DFT results

TiZr2S3Se3 [P3m1]
functional: r²SCAN+D3(BJ)
lowest optical-branch frequency at the BZ center (negative for an imaginary mode): 24.09 cm-1

TiRhCuAl [F-43m]
functional: HSE06
lowest optical-branch frequency at the BZ center (negative for an imaginary mode): 104.7 cm-1

AgCuBr6 [R-3]
functional: SevenNet-l3i5 (machine-learned potential)
remark: doubtful: it relaxed to a cell whose proportions differ from the given one's by over 8%
lowest optical-branch frequency at the BZ center (negative for an imaginary mode): 22.70 cm-1

Cs2MgI2Cl2 [I4/mmm]
functional: r²SCAN+D3(BJ)-ATM
lowest optical-branch frequency at the BZ center (negative for an imaginary mode): 37.84 cm-1
mean electronic dielectric constant ε∞: 3.032
directionally averaged long-wavelength refractive index: 1.741
birefringence (ne − no): 0.013

Nb5Ag [P4/mmm]
functional: PBEsol
lowest optical-branch frequency at the BZ center (negative for an imaginary mode): 70.34 cm-1

Ba2SrCaS4 [P2/m], +2.25% uniaxial strain along [100], other dimensions held
functional: PET-OMAD-S (machine-learned potential)
lowest optical-branch frequency at the BZ center (negative for an imaginary mode): 63.84 cm-1

Cu2ZnSnSe3Te [Cm], biaxial ε∥ = -2.4%, (001) plane
functional: PET-MAD-S 1.6 (machine-learned potential)
lowest optical-branch frequency at the BZ center (negative for an imaginary mode): 57.10 cm-1

TaAs [P-62m]
functional: PET-OMat-S (machine-learned potential)
lowest optical-branch frequency at the BZ center (negative for an imaginary mode): -25.12 cm-1

SrHg2Al2 [I4/mmm]
functional: MACE-MPA-0 (machine-learned potential)
lowest optical-branch frequency at the BZ center (negative for an imaginary mode): 41.06 cm-1

Bi2S2Te [I4/mmm]
functional: PET-OMAD-S (machine-learned potential)
lowest optical-branch frequency at the BZ center (negative for an imaginary mode): -47.60 cm-1

pyrite-type PtN2, biaxial ε∥ = +1.6%, (001) plane
functional: PBEsol
lowest optical-branch frequency at the BZ center (negative for an imaginary mode): 172.2 cm-1
mean electronic dielectric constant ε∞: 20.33
directionally averaged long-wavelength refractive index: 4.509

RuIr5 [Cmmm], biaxial ε∥ = +1%, (001) plane
functional: PBEsol
lowest optical-branch frequency at the BZ center (negative for an imaginary mode): 118.8 cm-1

Sn2MnO4 [P4_2/mbc]
functional: CHGNet 0.3.0 (machine-learned potential)
remark: not the ground state
lowest optical-branch frequency at the BZ center (negative for an imaginary mode): -203.2 cm-1

Pd2InAl [P4/mmm]
functional: HSE06
lowest optical-branch frequency at the BZ center (negative for an imaginary mode): 85.95 cm-1

W3Hg [Pm-3n], constrained to the Ta3Hg lattice
functional: HSE06
lowest optical-branch frequency at the BZ center (negative for an imaginary mode): 14.64 cm-1

ScInTe2 [P63/mmc]
functional: r2SCAN
lowest optical-branch frequency at the BZ center (negative for an imaginary mode): 33.91 cm-1